Simulation summary

compound & symmetry & method & result \\
\hline
K3Cu2RhCl9 & P-3m1 & r2SCAN meta-GGA & energy above hull 26 meV/atom; cohesive energy 3.19 eV/atom; states at Fermi level 0.10 per eV per atom; unenhanced Sommerfeld coefficient 3.5 mJ/(mol K²); density 3.25 g/cm³ \\
Ca8Pd2Bi & C2/m & r2SCAN meta-GGA & energy above hull 91 meV/atom; cohesive energy 2.94 eV/atom; states at Fermi level 0.56 per eV per atom; unenhanced Sommerfeld coefficient 14.5 mJ/(mol K²); density 3.53 g/cm³; formation energy with spin-orbit coupling -0.462 eV/atom \\
Sr3Zn6Sn5 & Pmmn & r2SCAN meta-GGA & energy above hull 54 meV/atom; cohesive energy 2.55 eV/atom; states at Fermi level 0.35 per eV per atom; unenhanced Sommerfeld coefficient 11.5 mJ/(mol K²); density 6.08 g/cm³; formation energy with spin-orbit coupling -0.375 eV/atom \\
Ba2Co4Ge3As & Amm2 & r2SCAN meta-GGA & energy above hull 71 meV/atom; cohesive energy 4.16 eV/atom; states at Fermi level 0.27 per eV per atom; unenhanced Sommerfeld coefficient 6.3 mJ/(mol K²); density 6.58 g/cm³ \\
LaAlSi & P-6m2 & r2SCAN meta-GGA & energy above hull 13 meV/atom; cohesive energy 4.80 eV/atom; states at Fermi level 0.23 per eV per atom; unenhanced Sommerfeld coefficient 1.59 mJ/(mol K²); density 4.64 g/cm³ \\
ThSnN & P4/nmm & r2SCAN meta-GGA & energy above hull 0.0 meV/atom; cohesive energy 6.03 eV/atom; states at Fermi level 0.24 per eV per atom; unenhanced Sommerfeld coefficient 1.71 mJ/(mol K²); density 8.69 g/cm³; formation energy with spin-orbit coupling -1.369 eV/atom \\
Sr2IrInC & P4/mmm & r2SCAN meta-GGA & energy above hull 92 meV/atom; cohesive energy 4.45 eV/atom; states at Fermi level 0.40 per eV per atom; unenhanced Sommerfeld coefficient 4.70 mJ/(mol K²); density 6.86 g/cm³; formation energy with spin-orbit coupling -0.306 eV/atom \\
Hf3NbFe4 & P4/mmm & r2SCAN meta-GGA & energy above hull 107 meV/atom; cohesive energy 5.61 eV/atom; states at Fermi level 0.49 per eV per atom; unenhanced Sommerfeld coefficient 9.28 mJ/(mol K²); density 11.61 g/cm³; formation energy with spin-orbit coupling -0.095 eV/atom \\
LaPt2Ga & Pnma & r2SCAN meta-GGA & energy above hull 0.0 meV/atom; cohesive energy 5.65 eV/atom; states at Fermi level 0.54 per eV per atom; unenhanced Sommerfeld coefficient 5.08 mJ/(mol K²); density 11.95 g/cm³; formation energy with spin-orbit coupling -1.084 eV/atom \\
HP-LaPtSn & - & r2SCAN meta-GGA & energy above hull 0.0 meV/atom; cohesive energy 5.45 eV/atom; states at Fermi level 0.27 per eV per atom; unenhanced Sommerfeld coefficient 1.89 mJ/(mol K²); density 10.48 g/cm³; formation energy with spin-orbit coupling -1.141 eV/atom \\
LaPt2Zn2 & P4/mmm & r2SCAN meta-GGA & energy above hull 6 meV/atom; cohesive energy 4.54 eV/atom; states at Fermi level 0.46 per eV per atom; unenhanced Sommerfeld coefficient 5.35 mJ/(mol K²); density 11.19 g/cm³; formation energy with spin-orbit coupling -0.872 eV/atom \\
AgCu2SbTe4 & I-42m & r2SCAN+rVV10 & energy above hull 43 meV/atom; cohesive energy 3.08 eV/atom; states at Fermi level 0.12 per eV per atom; unenhanced Sommerfeld coefficient 2.32 mJ/(mol K²); density 6.20 g/cm³; formation energy with spin-orbit coupling -0.046 eV/atom \\
La3Ga2Si4 & C2/m & r2SCAN meta-GGA & energy above hull 24 meV/atom; cohesive energy 4.77 eV/atom; states at Fermi level 0.46 per eV per atom; unenhanced Sommerfeld coefficient 9.72 mJ/(mol K²); density 5.52 g/cm³ \\
Y2NiB10 & Pbam & r2SCAN meta-GGA & energy above hull 0.0 meV/atom; cohesive energy 6.33 eV/atom; states at Fermi level 0.16 per eV per atom; unenhanced Sommerfeld coefficient 4.8 mJ/(mol K²); density 4.52 g/cm³ \\
CaZn4 & Cmcm & r2SCAN meta-GGA & energy above hull 25 meV/atom; cohesive energy 1.84 eV/atom; states at Fermi level 0.49 per eV per atom; unenhanced Sommerfeld coefficient 5.75 mJ/(mol K²); density 5.40 g/cm³ \\
Mg2Pd3Ga & P-3m1 & r2SCAN meta-GGA & energy above hull 0.0 meV/atom; cohesive energy 3.81 eV/atom; states at Fermi level 0.37 per eV per atom; unenhanced Sommerfeld coefficient 5.22 mJ/(mol K²); density 8.00 g/cm³ \\
Ba4Sr4Cu5Co3O24 & P1 & r2SCAN+U & energy above hull 158 meV/atom; states at Fermi level 0.46 per eV per atom; unenhanced Sommerfeld coefficient 43.6 mJ/(mol K²); density 6.24 g/cm³ \\
CaCd2 & Imma & r2SCAN meta-GGA & energy above hull 0.0 meV/atom; cohesive energy 1.78 eV/atom; states at Fermi level 0.56 per eV per atom; unenhanced Sommerfeld coefficient 3.96 mJ/(mol K²); density 5.62 g/cm³ \\
G-phase Ta6Ni16Ge7 & - & r2SCAN meta-GGA & energy above hull 0.0 meV/atom; cohesive energy 5.52 eV/atom; states at Fermi level 0.62 per eV per atom; unenhanced Sommerfeld coefficient 42.3 mJ/(mol K²); density 11.58 g/cm³; formation energy with spin-orbit coupling -0.374 eV/atom \\
Y3Ir2Si & Pnma & r2SCAN meta-GGA & energy above hull 85 meV/atom; cohesive energy 6.11 eV/atom; states at Fermi level 0.71 per eV per atom; unenhanced Sommerfeld coefficient 9.96 mJ/(mol K²); density 8.37 g/cm³; formation energy with spin-orbit coupling -0.886 eV/atom \\
Ba3Ge2Bi3 & C2/m & r2SCAN+rVV10 & energy above hull 73 meV/atom; cohesive energy 3.57 eV/atom; states at Fermi level 0.40 per eV per atom; unenhanced Sommerfeld coefficient 7.60 mJ/(mol K²); density 7.00 g/cm³; formation energy with spin-orbit coupling -0.771 eV/atom \\
CuCo3S8 & R-3 & r2SCAN meta-GGA & energy above hull 34 meV/atom; cohesive energy 3.86 eV/atom; states at Fermi level 0.31 per eV per atom; unenhanced Sommerfeld coefficient 8.8 mJ/(mol K²); density 4.74 g/cm³ \\
Sr3TaP4 & Pnma & r2SCAN+rVV10 & energy above hull 99 meV/atom; cohesive energy 4.65 eV/atom; states at Fermi level 0.09 per eV per atom; unenhanced Sommerfeld coefficient 1.68 mJ/(mol K²); density 4.58 g/cm³; formation energy with spin-orbit coupling -1.106 eV/atom \\
Sr2Ru12P7 & P-6 & r2SCAN meta-GGA & energy above hull 40 meV/atom; cohesive energy 5.55 eV/atom; states at Fermi level 0.50 per eV per atom; unenhanced Sommerfeld coefficient 24.8 mJ/(mol K²); density 8.71 g/cm³ \\